Fr2PdPo2 [Immm] was studied in HSE, where its calculated lowest direct bandgap equals 1.53 eV, its calculated E_gap with SO coupling equals 0.22 eV and its calculated spin-orbit-corrected direct band-gap energy equals 0.88 eV. AsBr2Cd3I [Pm] was studied in r²SCAN+rVV10, where its average QTAIM atomic volume of Cd equals 23.1 Å³, its average QTAIM atomic volume of As equals 31.4 Å³, its average QTAIM atomic volume of I equals 49.4 Å³ and its average QTAIM atomic volume of Br equals 38.2 Å³.